Calculated properties

| crystal | space group | case | theory | remark | result |
|---|---|---|---|---|---|
| Ca3SeO6 | P21/c, no. 14 | - | r2SCAN shifted to the HSE06 gap | - | refractive index n (λ → ∞) 1.84; optical dielectric constant 3.39; 589 nm refractive index 1.87; Δn(λ → ∞) 0.014; Δn(589 nm) 0.015; Abbe's number 49 |
| C4H10AuO2PSe2 | Iba2 | - | r2SCAN+rVV10 | - | C44 8.5 GPa; C55 6.3 GPa; C66 6.9 GPa |
| Mg2Au3Bi | P4/mmm, no. 123 | - | PBEsol | - | frequency of the lowest Γ-point optical mode (negative values denote imaginary frequencies) 21.97 cm⁻¹ |
| Cs2NiAtO6 | C2/m, no. 12 | - | r2SCAN+U | - | effective mass of holes along c* 8.7 mₑ |
| (10-11)-oriented Rh2ZnSn4 surface | R-3m, no. 166 | 7.4 Å thick layer | r2SCAN+D3(BJ)-ATM | - | calculated electronic band gap 0.00 eV |
| CsLiCeBr6 | P-31c, no. 163 | - | r2SCAN+rVV10 | - | occupied Br 4p band center relative to the valence band maximum -0.94 eV |
| KNaTiO3 | C2/c, no. 15 | conduction-band electrons | r2SCAN with spin–orbit coupling | The electrons are so heavy that they may hop rather than move in bands, which the calculation assumes | S at carrier concentration 1e+18 cm⁻³ and T = 300 K -712 uV/K; S at carrier concentration 1e+19 cm⁻³ and T = 300 K -514 uV/K; S at carrier concentration 1e+20 cm⁻³ and T = 300 K -318 uV/K; S at carrier concentration 1e+21 cm⁻³ and T = 300 K -137 uV/K |
| LiBa2GaO4 | P21/m | - | r2SCAN | - | average Bader charge of Li 0.89 e; average Bader charge of Ba 1.54 e; average Bader charge of Ga 1.80 e; average Bader charge of O -1.44 e |
| Sr2Ca2Mn3TiO12 | Pm, no. 6 | - | r2SCAN+U | - | Pugh's ratio B/G 1.73; longitudinal wave velocity 8.13 km s⁻¹; transverse elastic wave velocity vt 4.64 km s⁻¹; average acoustic velocity 5.16 km s⁻¹; Debye temperature (ΘD) 693 K; glass limit of κ_lat 2.0 W m⁻¹ K⁻¹ |
| Sc3Zr3MnSb2 | P-62m, no. 189 | - | r2SCAN | - | DOS(EF) (with SOC) 0.90 per eV per atom |
| La2Zn3Sn3 | Pmmm, no. 47 | - | r2SCAN | - | average Bader charge of La 1.29 e; average Bader charge of Zn -0.28 e; average Bader charge of Sn -0.59 e |
| CaAl6(SO4)4(OH)12 | R-3m | - | r2SCAN and r2SCAN+rVV10 | - | optical dielectric constant 2.56; ionic dielectric constant ε_ion 4.00; RI 1.60; birefringence magnitude 0.019; reflectivity below the band gap 0.053; αel 37.5 Å³ per formula unit |
| cesium aluminum sulfate | P-3m1, no. 164 | - | r2SCAN | has imaginary modes; without LO-TO splitting | maximum zone-center phonon frequency (no LO-TO splitting) 1305 cm⁻¹ |
| MgAg2F8 | I422, no. 97 | - | vdW-DF-cx | - | volume per atom 13.1 Å3/atom |
| Cs2NpBr5Cl | I4mm | - | r2SCAN+U | - | occupied Br 4p band center relative to the valence band maximum -1.12 eV; Cl 3p orbital occupancy per atom 5.4; occupied Cl 3p band center relative to the valence band maximum -1.76 eV |
| La4Ir3Pd | Pmm2 | - | r2SCAN | - | C11 126 GPa; C12 82.4 GPa; C13 62.6 GPa; C22 114 GPa; C23 85.7 GPa; C33 115 GPa |
| WFeNi6 | P4/mmm | at 2.5 GPa | LDA | - | net magnetic moment μ 0.55 μB/atom |
| BeGeN2 | Pna21 | C on N's site | r2SCAN, against HSE06's band edges | - | donor energy level below the bottom of the conduction band 4.71 eV; EA − EV 1.58 eV; distance of the deepest charge transition level from the closer band edge 1.58 eV; acceptor PL peak energy 2.64 eV; classical energy barrier to non-radiative capture at the defect 2.16 eV |
| Y4SiSbSe2 | P2/m | - | r2SCAN+rVV10 | - | plasma frequency ωp 3.70 eV; Fermi velocity vF (rms) 7.60 ×10⁵ m/s; resistivity–mean free path product (ρλ) 27.4 ×10⁻¹⁶ Ω m²; smallest intraband plasma frequency 3.62 eV; largest intraband plasma frequency 3.81 eV; ρλ product along the best axis 26.1 ×10⁻¹⁶ Ω m² |
| Al7BN8 | Cm, no. 8 | - | r2SCAN | - | one-dimensional rms displacement of Al atoms at 0 K 0.041 Å; one-dimensional rms displacement of B atoms at 0 K 0.055 Å; one-dimensional rms displacement of N atoms at 0 K 0.047 Å |
| Ca2PdZn2 | Immm, no. 71 | - | PBEsol | - | lattice constant a 4.559 Å; b-axis length 5.063 Å; lattice parameter c 9.214 Å; crystallographic density Dx 4.955 g/cm3; mean NN distance 2.763 Å |
| SrPtAl | P4/nmm | - | r2SCAN | - | Pt 5d orbital occupancy per atom 9.2; barycentre of the filled part of the Pt 5d band referenced to the Fermi energy -3.63 eV; Al 3p orbital occupancy per atom 2.2; barycentre of the filled part of the Al 3p band referenced to the Fermi energy -3.60 eV |
| Hf3TiS4 | Fmm2 | - | PBEsol | - | mean density of states in a window of roughly ±0.4 eV centred on EF 0.175 states/eV per atom; mixing enthalpy with respect to P-6m2 TiS and P-6m2 HfS 11.96 meV atom⁻¹ |
| A15 Zr3Sn | - | Sn-119 Mossbauer data | r2SCAN | - | isomer shift (IS) at the Sn site relative to CaSnO3 or SnO2 1.51 mm/s; Sn quadrupole splitting 0.00 mm/s |